With LDA, we obtain for a nanosheet of WMo₂O₈ (P3̄m1) (1 ML) a cleavage energy of 0.57 J/m².

Calculations on CB electrons in RbAuF₄ (I4/mcm) with HSE06 with spin–orbit coupling yield a highest power factor over relaxation time (300 K) of 9.5 ×10¹⁰ W/(m K² s), a highest power factor over relaxation time (600 K) of 9.0 ×10¹⁰ W/(m K² s) and a highest power factor over relaxation time (900 K) of 7.2 ×10¹⁰ W/(m K² s).

Calculations on P6/mmm NbAu2(10-10) on Pm-3m LaAlO3(110), fit 2 with r²SCAN+rVV10 with HSE06 band edges (remark: this method failed a lab check: a barrier's change between two metals on one substrate) yield an electron barrier of 0.653 eV and a hole barrier of 4.22 eV.

With r2SCAN, we obtain for HfRhCuSn (F4̄3m) an elastic constant (C11) of 171 GPa, an elastic constant (C12) of 167 GPa and an elastic constant (C44) of 74.2 GPa.

Calculations on Zr₃O (R3̄c) with r2SCAN yield a density of 6.68 g/cm³, an energy above competing phases of -13 meV/atom, a cohesive energy of 6.50 eV/atom and a states at Fermi level of 0.34 per eV per atom.

With r2SCAN, we obtain for Ba3MgTa2O9 (P-3m1) a bulk modulus of 146 GPa.

With r2SCAN, we obtain for Rh₂CrGa (Fm3̄m) an interband ε2 (3 eV) of 13 and an interband ε2 (5 eV) of 12.

With HSE06, we obtain for Sr₂FeAlO₆ (Fm3̄m) a calculated least direct gap of 0.95 eV.

Calculations on a (010)-oriented SrYCuS₃ surface (P2₁/m) (d_slab = 7.7 Å) with HISS yield a calculated smallest direct gap of 3.209 eV.

Calculations on a (110)-oriented AgCu₅ surface (Amm2) (d_slab = 5.5 Å) with PET-OMAD-S (machine-learned potential) yield a surface energy of 1.69 J/m².

Calculations on YPt2Zn (I4/mmm) with r²SCAN+SOC yield a density of states within about 0.2 eV of the Fermi level of 0.339 states/eV per atom and a mean Fermi velocity of 6.652 10⁵ m/s.

Calculations on Ni2In-type Cu₂In with r2SCAN yield a colour CIELAB (L*) of 87, a colour CIELAB (a*) of -2, a colour CIELAB (b*) of 0.00 and a colour CIELAB (C*) of 2.

With r²SCAN+rVV10, we obtain for C₈H₄IMnO₃ (P2₁2₁2₁) an energy above hull of 371 meV/atom, a cohesive energy of 5.24 eV/atom, a density of 2.44 g/cm³ and a formation energy with spin-orbit coupling of -0.272 eV/atom.

With r²SCAN+rVV10, we obtain for Fm-3m NdS(100) on I4/mmm In(101) a work of separation of 1.02 J/m², a shortest distance across of 3.28 Å and a contact potential of -1.62 eV.

Calculations on Hf–Zr–Zn–O glass (22.9 at.% Hf, 8.6 at.% Zr, 2.7 at.% Zn and 65.8 at.% O) with r²SCAN+rVV10 (remark: a learned potential made the glass) yield a mean Born charge (Hf) of 4.97 e, a mean Born charge (O) of -2.51 e, a mean Born charge (Zn) of 2.27 e and a mean Born charge (Zr) of 5.19 e.

Calculations on C₂₈H₃₄CdN₆O₁₀ (P1̄) with r²SCAN+rVV10 shifted to the HSE06 gap yield a refractive index at long wavelengths of 1.73, an electronic permittivity of 2.99, a refractive index at 589 nm of 1.77, a birefringence at long wavelengths of 0.280, a birefringence at 589 nm of 0.323 and a Abbe number of 24.